DFT results

AgF$_8$LaMg$_2$ [I4/mmm] by PET-MAD-S 1.6 (machine-learned potential) (remark: without LO-TO splitting) -> maximum zone-center phonon frequency (no LO-TO splitting) 468 cm-1